First-principles data

EuTlPS$_4$ [Pnma] by r2SCAN+rVV10 -> electron occupation of the 6s subshell per thallium atom 1.9, centre of gravity of the occupied Tl 6s states with respect to the top of the valence band -5.71 eV, electron occupation of the 6p subshell per thallium atom 0.8, electron occupation of the 5d subshell per europium atom 1.2, electron occupation of the 4f subshell per europium atom 6.9, centre of gravity of the occupied Eu 4f states with respect to the top of the valence band -0.05 eV